According to r²SCAN with HSE06 band edges, a H interstitial defect (H$_{i}$) in Ga$_{8}$As$_{7}$P (F-43m) has a ZPL (e⁻ capture at q = 0) of 0.87 eV and a structural relaxation energy after a defect of charge 0 captures an electron of 1.11 eV.
At the r²SCAN with HSE06 band edges level, Al substituting for Ge (Al$_{Ge}$) in GeSi$_{3}$O$_{8}$ (P3$_{2}$21) (remark: further charges may be stable) shows a ZPL (e⁻ capture at q = 0) of 4.50 eV, a structural relaxation energy after a defect of charge 0 captures an electron of 1.37 eV, an average phonon energy for electron capture in charge state 0 of 89 meV, a Huang–Rhys factor S (lower bound, electron capture, q = 0) of 15.4, a configuration-coordinate crossing-point barrier for electron capture by the 0 charge state of 1.79 eV and a vertical emission energy for radiative electron capture by the 0 state of 3.13 eV.
At the r²SCAN with HSE06 band edges level, Na on the Nd site (Na$_{Nd}$) in Ruddlesden–Popper TiNdNaO$_{4}$ (P4/nmm) (remark: The perfect crystal gains by a distortion that a defect or a carrier set off in another calculation, so it is probably unstable at 0 K, and these numbers are for the undistorted form) shows a ZPL (e⁻ capture at q = -1) of 2.98 eV, a structural relaxation energy after a defect of charge -1 captures an electron of 1.01 eV, an average phonon energy for electron capture in charge state -1 of 50 meV, a Huang–Rhys factor S (lower bound, electron capture, q = -1) of 20.0, a configuration-coordinate crossing-point barrier for electron capture by the -1 charge state of 0.97 eV and a vertical emission energy for radiative electron capture by the -1 state of 1.97 eV.
According to r²SCAN with HSE06 band edges, Be on B's site in BaSb2B2O7 (R32) (remark: further charges may be stable) has a ZPL (e⁻ capture at q = 0) of 2.81 eV, a structural relaxation energy after a defect of charge 0 captures an electron of 1.00 eV, an average phonon energy for electron capture in charge state 0 of 81 meV, a Huang–Rhys factor S (lower bound, electron capture, q = 0) of 12.3, a configuration-coordinate crossing-point barrier for electron capture by the 0 charge state of 0.82 eV and a vertical emission energy for radiative electron capture by the 0 state of 1.81 eV.
According to r²SCAN with HSE06 band edges, N substituting for O (N$_{O}$) in Nb$_{2}$BaO$_{6}$ (Pbam) (site 4h at 0.11 0.8 0.5) has a ZPL (e⁻ capture at q = 0) of 2.44 eV, a structural relaxation energy after a defect of charge 0 captures an electron of 1.21 eV, an average phonon energy for electron capture in charge state 0 of 64 meV, a Huang–Rhys factor S (lower bound, electron capture, q = 0) of 18.9, a configuration-coordinate crossing-point barrier for electron capture by the 0 charge state of 0.31 eV and a vertical emission energy for radiative electron capture by the 0 state of 1.22 eV.
At the r²SCAN+rVV10 with HSE06 band edges level, a Be vacancy (V$_{Be}$) in alpha-BeCl$_{2}$ (Ibam) shows a ZPL (e⁻ capture at q = -1) of 3.44 eV, a structural relaxation energy after a defect of charge -1 captures an electron of 1.23 eV, an average phonon energy for electron capture in charge state -1 of 41 meV, a Huang–Rhys factor S (lower bound, electron capture, q = -1) of 29.8, a configuration-coordinate crossing-point barrier for electron capture by the -1 charge state of 0.99 eV and a vertical emission energy for radiative electron capture by the -1 state of 2.21 eV.
According to r²SCAN with HSE06 band edges, Cu substituting for Mg (Cu$_{Mg}$) in MgSeO$_{4}$ (Pnma) (remark: further charges may be stable) has a ZPL energy for hole capture by the -1 charge state of 4.16 eV, a relaxation energy for hole capture in charge state -1 of 0.71 eV, an average phonon energy for hole capture in charge state -1 of 75 meV, a lower-bound Huang-Rhys factor for capture of a hole by the defect with charge -1 of 9.5, a classical hole capture barrier (q = -1) of 4.18 eV and a luminescence peak if a centre of charge -1 captures a hole radiatively of 3.45 eV.
At the r²SCAN+rVV10 with HSE06 band edges level, a Te vacancy (V$_{Te}$) in Zn$_{5}$Te$_{4}$S (Imm2) (site 4d at 0 0.3 0.29) shows a ZPL energy for hole capture by the -2 charge state of 1.27 eV, a relaxation energy for hole capture in charge state -2 of 0.30 eV, an average phonon energy for hole capture in charge state -2 of 20 meV, a lower-bound Huang-Rhys factor for capture of a hole by the defect with charge -2 of 15.5, a classical hole capture barrier (q = -2) of 0.77 eV and a luminescence peak if a centre of charge -2 captures a hole radiatively of 0.97 eV.
At the r²SCAN with HSE06 band edges level, an O interstitial (O$_{i}$) in WCu$_{2}$O$_{4}$ (P-1) (remark: further charges may be stable) shows a ZPL energy for hole capture by the -2 charge state of 1.50 eV, a relaxation energy for hole capture in charge state -2 of 0.36 eV, a luminescence peak if a centre of charge -2 captures a hole radiatively of 1.14 eV and an emission FWHM at 300 K for hole capture in charge state -2 of 0.33 eV.
At the r²SCAN+rVV10 with HSE06 band edges level, Sn substituting for P (Sn$_{P}$) in zinc-blende InP (F-43m) shows a ZPL (e⁻ capture at q = 0) of 0.73 eV, a structural relaxation energy after a defect of charge 0 captures an electron of 0.23 eV, an average phonon energy for electron capture in charge state 0 of 24 meV, a Huang–Rhys factor S (lower bound, electron capture, q = 0) of 9.9, a configuration-coordinate crossing-point barrier for electron capture by the 0 charge state of 0.27 eV and a vertical emission energy for radiative electron capture by the 0 state of 0.50 eV.
At the r²SCAN with HSE06 band edges level, interstitial Sc in Sc11Nb3O24 (P1) (remark: further charges may be stable) shows a ZPL energy for hole capture by the +2 charge state of 3.68 eV, a relaxation energy for hole capture in charge state +2 of 0.78 eV, an average phonon energy for hole capture in charge state +2 of 77 meV, a lower-bound Huang-Rhys factor for capture of a hole by the defect with charge +2 of 10.2 and a luminescence peak if a centre of charge +2 captures a hole radiatively of 2.90 eV.
According to r²SCAN with HSE06 band edges, an Al vacancy (V$_{Al}$) in Al$_{4}$GaP$_{5}$ (Imm2) (site 4d at 0 0.4 0) (remark: further charges may be stable) has a ZPL (e⁻ capture at q = +3) of 1.37 eV, a structural relaxation energy after a defect of charge +3 captures an electron of 0.34 eV, an average phonon energy for electron capture in charge state +3 of 17 meV and a vertical emission energy for radiative electron capture by the +3 state of 1.03 eV.
According to r²SCAN with HSE06 band edges, N substituting for O (N$_{O}$) in normal spinel TiMg$_{2}$O$_{4}$ has a ZPL (e⁻ capture at q = 0) of 3.48 eV, a structural relaxation energy after a defect of charge 0 captures an electron of 1.00 eV, an average phonon energy for electron capture in charge state 0 of 73 meV, a Huang–Rhys factor S (lower bound, electron capture, q = 0) of 13.7 and a vertical emission energy for radiative electron capture by the 0 state of 2.48 eV.
At the r²SCAN with HSE06 band edges level, an O vacancy (V$_{O}$) in corundum-type In$_{2}$O$_{3}$ (R-3c) (remark: further charges may be stable) shows a ZPL energy for hole capture by the +1 charge state of 2.46 eV, a relaxation energy for hole capture in charge state +1 of 0.81 eV, an average phonon energy for hole capture in charge state +1 of 37 meV, a lower-bound Huang-Rhys factor for capture of a hole by the defect with charge +1 of 21.9, a classical hole capture barrier (q = +1) of 0.84 eV and a luminescence peak if a centre of charge +1 captures a hole radiatively of 1.65 eV.
At the r²SCAN with HSE06 band edges level, Zn vacancy in KZn2(BO3)Cl2 (R32) (remark: further charges may be stable) shows a ZPL (e⁻ capture at q = -1) of 2.90 eV, a structural relaxation energy after a defect of charge -1 captures an electron of 1.91 eV, an average phonon energy for electron capture in charge state -1 of 51 meV, a configuration-coordinate crossing-point barrier for electron capture by the -1 charge state of 0.13 eV, a vertical emission energy for radiative electron capture by the -1 state of 0.98 eV and an emission FWHM at 300 K for electron capture in charge state -1 of 0.84 eV.
At the HSE06 level, Pd substituting for Hf (Pd$_{Hf}$) in ferroelectric orthorhombic HfO$_{2}$ shows a ZPL (e⁻ capture at q = -1) of 3.31 eV, a structural relaxation energy after a defect of charge -1 captures an electron of 1.20 eV, an average phonon energy for electron capture in charge state -1 of 61 meV, a Huang–Rhys factor S (lower bound, electron capture, q = -1) of 19.7, a configuration-coordinate crossing-point barrier for electron capture by the -1 charge state of 0.93 eV and a vertical emission energy for radiative electron capture by the -1 state of 2.11 eV.